Simulation summary

[PBE0] beta-trisilicon tetranitride, complex of a C-on-Si substitution and a B-on-Si substitution (C_Si–B_Si) (remark: some electrons of B_Si–C_Si(-4) may be the host's own; B_Si–C_Si(-4) may not be converged): binding energy (positive if they attract) (B_Si(-1) + C_Si(-3) → B_Si–C_Si(-4)) = -0.68 eV
[r2SCAN with spin–orbit coupling] BaZn2P2 (I4/mmm) (remark: The undoped crystal's own electrons and holes change the coefficient by 10 μV/K or more up to 10¹⁸ per cm³ at 300 K, up to 10¹⁹ at 600 K and up to 10²⁰ at 900 K, and the second set's often at heavier doping and lower temperature too. Those values, of which some even have their sign reversed, hang on the gap, and on giving electrons and holes the same relaxation time. r2SCAN usually makes a gap too narrow. HSE06 gives these bands a gap of 0.53 eV): undoped conductivity over relaxation time (a, 300 K) = 0.091 ×10¹⁸ per Ω m s, undoped conductivity over relaxation time (a, 600 K) = 0.92 ×10¹⁸ per Ω m s, undoped conductivity over relaxation time (a, 900 K) = 2.8 ×10¹⁸ per Ω m s, undoped conductivity over relaxation time (c, 300 K) = 0.090 ×10¹⁸ per Ω m s, undoped conductivity over relaxation time (c, 600 K) = 0.72 ×10¹⁸ per Ω m s, undoped conductivity over relaxation time (c, 900 K) = 1.7 ×10¹⁸ per Ω m s
[r2SCAN with spin–orbit coupling] lanthanum gallium telluride (La5GaTe8) (I-4) (remark: The undoped crystal's own electrons and holes change the coefficient by 10 μV/K or more up to 10¹⁸ per cm³ at 900 K, and the second set's often at heavier doping and lower temperature too. Those values hang on the gap, and on giving electrons and holes the same relaxation time. r2SCAN usually makes a gap too narrow. HSE06 gives these bands a gap of 1.38 eV): undoped conductivity over relaxation time (600 K) = 8.2e-05 ×10¹⁸ per Ω m s, undoped conductivity over relaxation time (900 K) = 0.0059 ×10¹⁸ per Ω m s
[r2SCAN+rVV10] M'-GdTaO4 (001)/tetragonal CuBSe2 (101) interface: work of separation = 0.766 J/m², shortest distance across = 1.40 Å, interface dipole = -0.934 eV
[r2SCAN+rVV10] GaSiPS (P3m1), at 600 K: median speed (heat carriers along the worst direction) = 1.5 km/s, median lifetime (heat carriers along the worst direction) = 45 ps
[DFT (PBEsol)] Ir-Sn compound IrSn2 (Fm-3m), (311) surface plane, 9.6 Å film: density of states within about 0.2 eV of the Fermi level = 0.614 states/eV per atom
[DFT (r2SCAN)] Zr-V compound ZrV2 (P63/mmc), (0001) surface plane, terminated by 3 V over Zr: work function = 4.34 eV
[DFT (r2SCAN)] scandium cobalt germanide (Sc2Co3Ge4) (Cmce): plasma frequency = 2.22 eV, rms Fermi velocity = 2.64 ×10⁵ m/s, resistivity times mean free path = 30.5 ×10⁻¹⁶ Ω m², lowest plasma frequency = 1.46 eV, highest plasma frequency = 2.79 eV, resistivity times mean free path along best axis = 23.4 ×10⁻¹⁶ Ω m²
[r2SCAN+U] Zn2Ni3O8 (P63mc), (10-10) surface, ending in 2 O over Zn2NiO: tensile surface stress averaged over directions = 0.0 N/m
[DFT (r2SCAN)] Mg3Au (P63/mmc): nearest neighbours (Mg–Au) = 2.70 Å
[DFT (r2SCAN)] Li11TiP5 (Cm): electrons per atom (filled shells, Ti 3d) = 2.7, band centre from the valence band top (filled shells, Ti 3d) = -2.20 eV, electrons per atom (filled shells, P 3p) = 4.7, band centre from the valence band top (filled shells, P 3p) = -1.88 eV
[DFT (PBEsol)] cesium beryllium phosphide (CsBe4P3) (P4/mmm): elastic constant C13 = 25.63 GPa, elastic constant C33 = 90.32 GPa, elastic constant C44 = 40.27 GPa, Poisson's ratio (Hill average) = 0.190, longitudinal speed of sound in a polycrystal = 5.933 km/s, transverse speed of sound in a polycrystal = 3.671 km/s
[r2SCAN+U] francium tungsten fluoride (FrWF6) (C2/c): nearest neighbours (W–F) = 1.89 Å, nearest neighbours (Fr–F) = 3.15 Å
[r2SCAN+U shifted to the HSE06 gap] CeBr2Cl (P21/m): refractive index at 589 nm (at 30° from c) = 1.88, refractive index at 589 nm (at 56° from a) = 1.91, refractive index at 589 nm (along b) = 1.94
[DFT (r2SCAN)] Li4Si2H (Cmmm): absorption of a small sphere in water (400 to 700 nm) = 8.4 μm²/μm³, absorption of a small sphere in water (700 to 1350 nm) = 13 μm²/μm³
[r2SCAN shifted to the HSE06 gap] cesium rubidium titanium fluoride (CsRb2TiF7) (P4/mbm): refractive index at 589 nm (across c) = 1.52, refractive index at 589 nm (along c) = 1.53